| Formula | Space group | Method | red-green coordinate a* minus yellow-blue coordinate b* |
|---|---|---|---|
| Mo2 O6 Pb1 | P4/mmm, no. 123 | DFT-r2SCAN | 24 |